First-principles data

Within r2SCAN, NiAuSb$_{2}$ in P-3m1 is found to have a conventional cell volume (4 atoms) of 81.44 Å³ and a volume per atom of 20.36 Å³.
Ti3Te in Cmcm was studied in MACE-MPA-0 (machine-learned potential), where its conventional cell volume (Z = 4) equals 291.7 Å³ and its volume per atom equals 18.23 Å³.